First-principles data

Task: estimate the r²SCAN result for Ti4Ta9V5Ge6C12 (P3m1) (remark: the magnetic order is undecided).
Answer: largest atomic moment 0.54 μB, magnetisation 0.07 T, size of the spin polarisation at Fermi level 12 % and lead of parallel spins over the best other order 1 meV per magnetic atom